Simulation summary

C14H15NO2S in P-1
functional: r2SCAN+rVV10
valence-band separation E_v1 − E_v2: 0.33 eV

Cs3Y3ZrSe8 in R-3m
functional: r2SCAN+rVV10
valence-band separation E_v1 − E_v2: 0.00 eV

Bi2Ba6Te3O18 in Immm
functional: r²SCAN
valence-band separation E_v1 − E_v2: 0.43 eV

PdLuLiSi in F-43m
functional: r²SCAN
valence-band separation E_v1 − E_v2: 0.55 eV

AgTlSeCl6 in P312
functional: r2SCAN+rVV10
valence-band separation E_v1 − E_v2: 0.20 eV

C15H18N4 in P-1
functional: r2SCAN+rVV10
valence-band separation E_v1 − E_v2: 0.18 eV

CsAg2YBr6 in R3
functional: r2SCAN+rVV10
valence-band separation E_v1 − E_v2: 0.03 eV

KTeO2F in P2_1/c
functional: r²SCAN
valence-band separation E_v1 − E_v2: 0.00 eV

ZrBa2GeO6 in Fm-3m
functional: r²SCAN
valence-band separation E_v1 − E_v2: 0.00 eV

PbLi4O4 in Cmcm
functional: r²SCAN
valence-band separation E_v1 − E_v2: 0.00 eV

LaCN2Cl in P2_1/m
functional: r²SCAN
valence-band separation E_v1 − E_v2: 0.00 eV

RbIO3 in R3m
functional: r²SCAN
valence-band separation E_v1 − E_v2: 0.59 eV

PaHBr6 in P-1
functional: r2SCAN+rVV10
valence-band separation E_v1 − E_v2: 0.25 eV

Ge2Nb2O7 in P2_1
functional: r²SCAN
valence-band separation E_v1 − E_v2: 0.20 eV

C11H20N2O3 in P1
functional: r2SCAN+rVV10
valence-band separation E_v1 − E_v2: 0.22 eV

ordered Cd0.2Zn0.8Te in P3m1
functional: r2SCAN+rVV10
valence-band separation E_v1 − E_v2: 0.00 eV

Sm2Na3SbTe6 in C2/m
functional: r2SCAN+rVV10
valence-band separation E_v1 − E_v2: 0.08 eV

SnPbH2Cl8 in C2/m
functional: r2SCAN+rVV10
valence-band separation E_v1 − E_v2: 0.08 eV

AuLaOSe in Cmme
functional: r²SCAN
valence-band separation E_v1 − E_v2: 0.72 eV

P2N6H10S in P21/c
functional: r2SCAN+rVV10
valence-band separation E_v1 − E_v2: 0.00 eV

(H3O)ReO4 in P-1
functional: r2SCAN+rVV10
valence-band separation E_v1 − E_v2: 0.00 eV

TiLaO2N in P1
functional: r²SCAN
valence-band separation E_v1 − E_v2: 0.61 eV

vuagnatite (CaAlSiO5H)
functional: r²SCAN
valence-band separation E_v1 − E_v2: 0.03 eV

MoCaSr2O6 in Fm-3m
functional: r²SCAN
valence-band separation E_v1 − E_v2: 0.00 eV

PbRb2P2S6 in R-3m
functional: r2SCAN+rVV10
valence-band separation E_v1 − E_v2: 0.03 eV

B2O3 in R-3c
functional: r2SCAN+rVV10
valence-band separation E_v1 − E_v2: 0.00 eV

ZnBeSi2As4 in I-4
functional: r²SCAN
valence-band separation E_v1 − E_v2: 0.00 eV

RbCs2IF6 in P-1
functional: r²SCAN
valence-band separation E_v1 − E_v2: 0.00 eV

ThCs2Br4Cl2 in C2/m
functional: r2SCAN+rVV10
valence-band separation E_v1 − E_v2: 0.20 eV

Sc3BS6 in Cmc21
functional: r²SCAN
valence-band separation E_v1 − E_v2: 0.00 eV

CaPtTeO6 in P-31c
functional: r²SCAN
valence-band separation E_v1 − E_v2: 0.00 eV

TaBiRa2O6 in C2/m
functional: r²SCAN
valence-band separation E_v1 − E_v2: 1.49 eV